AlB3As4 (P-6m2) was studied in SevenNet-l3i5+D3(BJ) (machine-learned potential), where its unit cell volume equals 155.6 Å³ and its number of atoms in the cell equals 8.